First-principles data

| Formula | Symmetry | Theory | 11 component of the elastic stiffness tensor in Voigt notation [GPa] | 12 component of the elastic stiffness tensor in Voigt notation [GPa] | 13 component of the elastic stiffness tensor in Voigt notation [GPa] | 33 component of the elastic stiffness tensor in Voigt notation [GPa] | 44 component of the elastic stiffness tensor in Voigt notation [GPa] | 66 component of the elastic stiffness tensor in Voigt notation [GPa] |
|---|---|---|---|---|---|---|---|---|
| Fe₂IrPt₉ | P4/mmm, tetragonal | r2SCAN | 353 | 220 | 214 | 354 | 110 | 113 |
| MgSnSb₂ | I4̄2d, tetragonal | r2SCAN+rVV10 and r2SCAN | 57.8 | 34.2 | 34.7 | 57.2 | 25.0 | 23.1 |